DFT results

crystal; symmetry; method; result
Ge2 Te4 Ti1; C2/m; GGA-PBEsol; "unit cell volume 375.0 Å³; number of formula units Z 2"
Al1 In3 Sb4; Cm; PET-OMat-S+D3(BJ) (machine-learned potential); "unit cell volume 535.7 Å³; number of atoms in the cell 16; volume per atom 33.48 Å³"
Mg1 Se2 Sn1; Pm; SevenNet-l3i5 (machine-learned potential); unit cell volume (4 atoms) 119.2 Å³
Mo2 N2 Si1 Ti1; P4mm; PET-OMat-S (machine-learned potential); unit cell volume (Z = 1) 73.18 Å³
Ca1 O6 Sb2; C2/m; r2SCAN meta-GGA; "unit cell volume (Z = 2) 251.8 Å³; volume per atom 13.99 Å³"
La2NiAs; Pnma; GGA-PBEsol; unit cell volume (16 atoms) 378.7 Å³
Ac5Rh2O12; C2/m; r2SCAN meta-GGA; "unit cell volume 632.3 Å³; number of atoms in the cell 38"
Cl6 K2 Mo1; I4/mmm; r2SCAN+U; "unit cell volume 487.3 Å³; number of atoms in the cell 18"